Simulation summary

formula & space group & theory & result \\
\hline
CdInGaTe4 & I-4 & r2SCAN+rVV10 & volume of the unit cell 466.6 Å³; number of formula units Z 2; volume per atom 33.33 Å³ \\
sodium peroxide (NaO) & P6_3/mmc, No. 194 & SevenNet-l3i5 (machine-learned potential) & volume of the unit cell (8 atoms) 103.5 Å³ \\
CaCo2Sb2 & I4/mmm, No. 139 & r2SCAN & volume of the unit cell (Z = 2) 200.1 Å³; volume per atom 20.01 Å³ \\
TaMn2B4 & Immm, No. 71 & r2SCAN & volume of the unit cell (Z = 2) 123.3 Å³; volume per atom 8.810 Å³ \\
Fe2AuNi4 & Imm2, No. 44 & r2SCAN & volume of the unit cell (Z = 2) 168.1 Å³; volume per atom 12.01 Å³ \\
LaTi2Al20 & Fd-3m, No. 227 & PBE & volume of the unit cell 3213 Å³; number of atoms in the cell 184 \\
rock-salt InN & Fm-3m & LDA & volume of the unit cell 97.67 Å³; number of atoms in the cell 8; volume per atom 12.21 Å³ \\
D022 TaAl3 & I4/mmm & PET-MAD-S 1.6 (machine-learned potential) & volume of the unit cell (8 atoms) 124.9 Å³; volume per atom 15.61 Å³ \\
Ba2TiPbO6 & P4/mmm, No. 123 & SevenNet-0 (machine-learned potential) & volume of the unit cell (Z = 1) 147.6 Å³; volume per atom 14.76 Å³ \\
Y2SI2 & P-3m1, No. 164 & LDA & volume of the unit cell 138.9 Å³; number of formula units Z 1 \\
beryllium oxide (BeO) & F-43m, No. 216 & HSE06 & volume of the unit cell (Z = 4) 54.40 Å³; volume per atom 6.800 Å³ \\
BaSrSi2 & Pmc2_1, No. 26 & r2SCAN & volume of the unit cell 236.5 Å³; number of formula units Z 2 \\